Q: What does DFT-r2SCAN give for AgZn2InSe4 (I-42m)?
A: The lowest zone-center optical phonon frequency (negative if imaginary) is 45.06 1/cm.